r²SCAN run on NiSi₂Y [R3̄m, No. 166] finished: unscreened Drude plasma frequency ħω_p = 4.66 eV, lowest unscreened intraband plasma energy over electric-field directions = 4.32 eV, lowest-energy plasmon = 16.92 eV, percentage of solar radiation absorbed by an opaque slab = 51 %, T_vis of a 10 nm film = 27 %, width of the energy range where the principal components of Re ε differ in sign = 0.00 eV
r²SCAN run on Sc5Co2Zn [I4/mcm] finished: cell volume per atom = 18.7 Å³ per atom
r²SCAN+rVV10 run on I-42d SiO2(100) on Pnnm InS(010) finished: closest atomic contact across the interface = 2.04 Å
r²SCAN run on La2NiIr3Sb4 [P-4m2] finished: plasma energy ħω_p = 3.57 eV, rms band velocity at the Fermi level = 4.05 ×10⁵ m/s, interconnect figure of merit ρλ = 16.7 ×10⁻¹⁶ Ω m², plasma frequency along the direction where it is lowest = 2.37 eV, ω_p,max = 4.03 eV, resistivity × MFP along the best axis = 13.4 ×10⁻¹⁶ Ω m²